Simulation summary

At the MACE-MPA-0 (machine-learned potential) level, Nb5Ti3N8 (space group P2/m, No. 10) shows a unit cell volume (16 atoms) of 166.4 Å³ and a volume per atom of 10.40 Å³.
At the r2SCAN+U level, lanthanum cobalt manganite (space group R-3, No. 148) shows a unit cell volume (hexagonal axes, 30 atoms) of 354.0 Å³ and a volume per atom of 11.80 Å³.
According to DFT-LDA, HgZn3SeTe2S (space group Pm, No. 6) has a unit cell volume of 199.3 Å³ and a number of formula units Z of 1.
According to PET-OMAD-S (machine-learned potential), Al2GaP2As (space group I4mm, No. 107) has a unit cell volume of 202.1 Å³ and a number of formula units Z of 2.